DFT results

[LDA] HfNb3C4 [Pm-3m]: formation energy from the elements = -0.73 eV/atom
[MACE-MPA-0 (machine-learned potential)] Fe3Pt5CoNi [Pm]: formation energy from the elements = -0.20 eV/atom
[r²SCAN] monoclinic Zn5Sc4Li [C2/m]: formation energy from the elements = -0.34 eV/atom
[r2SCAN+rVV10] La2SnBi4 [I4/mmm]: formation energy from the elements = -0.65 eV/atom
[r2SCAN+D3(BJ)-ATM] monoclinic AgNa3Br3I [Cm] (remark: doubtful: it includes the strain energy of another functional's geometry): formation energy from the elements = -1.45 eV/atom
[rVV10] monoclinic AuAsS [Cm]: formation energy from the elements = 0.01 eV/atom
[r²SCAN] rhombohedral CuPt8Ca3 [R3m]: formation energy from the elements = -0.77 eV/atom
[r²SCAN] tetragonal RhFeTi2 [P4/mmm]: formation energy from the elements = -0.52 eV/atom
[r2SCAN+rVV10] rhombohedral Sn2CaAs2 [R-3m]: formation energy from the elements = -0.63 eV/atom
[N12] tetragonal Sn3ZnO4 [P4mm] (remark: doubtful: it includes the strain energy of another functional's geometry): formation energy from the elements = -1.24 eV/atom
[r²SCAN] fluorite-type PbF2: formation energy from the elements = -2.56 eV/atom; vs observed: formation enthalpy = -676.13 kJ/mol (beta)
[HSE06] brownmillerite In2Sr2O5: formation energy from the elements = -2.15 eV/atom
[revPBE] tetragonal Cu2CeSi2 [I4/mmm]: formation energy from the elements = -0.57 eV/atom
[r²SCAN] tetragonal ordered PtSe0.5S0.5 [P-4m2]: formation energy from the elements = -0.45 eV/atom
[rev-vdW-DF2] trigonal WRe2S4Te2 [P3m1]: formation energy from the elements = -0.23 eV/atom
[HSE06] tetragonal Pt2MnSc [I4/mmm]: formation energy from the elements = -1.13 eV/atom
[r²SCAN] tetragonal SnSi5 [P4/nmm]: formation energy from the elements = 0.31 eV/atom
[r²SCAN] hexagonal TiZrSc [P-6m2]: formation energy from the elements = 0.07 eV/atom
[r²SCAN] orthorhombic HfLi4F8 [Pnma]: formation energy from the elements = -3.55 eV/atom
[rev-vdW-DF2] orthorhombic PdS2 [Pbca]: formation energy from the elements = -0.32 eV/atom; vs observed: formation enthalpy = -78.211 kJ/mol (298 K)
[r²SCAN] C15 Ru2La [Fd-3m]: formation energy from the elements = -0.10 eV/atom
[r2SCAN+rVV10] Rb3GdBr6 [C2]: formation energy from the elements = -2.02 eV/atom
[HSE06] Ag3Au3O4 [R-3m]: formation energy from the elements = 0.16 eV/atom
[r²SCAN] CaPt2Si2 [I4/mmm]: formation energy from the elements = -0.96 eV/atom
[vdW-DF-cx] tetragonal Cu2Au4Ni [I4/mmm] (remark: doubtful: it includes the strain energy of another functional's geometry): formation energy from the elements = 0.04 eV/atom
[r²SCAN] orthorhombic CuCa2O3 [Immm]: formation energy from the elements = -2.43 eV/atom
[r²SCAN] rhombohedral Al2Mn2V3 [R-3m]: formation energy from the elements = -0.32 eV/atom
[revPBE] HfGeO4 [I41/a]: formation energy from the elements = -2.35 eV/atom
[r²SCAN] tetragonal Zn2La3Ca [P4/mmm]: formation energy from the elements = -0.21 eV/atom
[r²SCAN] orthorhombic Sc2GeAs [Cmcm]: formation energy from the elements = -1.23 eV/atom
[r²SCAN] orthorhombic SnPt2Sc [Cmcm]: formation energy from the elements = -1.00 eV/atom
[r2SCAN+rVV10] SnNS [P21/c]: formation energy from the elements = -0.30 eV/atom